Calculated properties

Within r²SCAN+rVV10, SiC(110) [F-43m] with a NbSe2(0001) overlayer is found to have a smallest cross-interface atomic separation of 2.47 Å and an interface dipole potential of 0.32 eV.
I41md TaP(001) on Fm-3m Al(111) was studied in r²SCAN+rVV10, where its smallest cross-interface atomic separation equals 2.66 Å.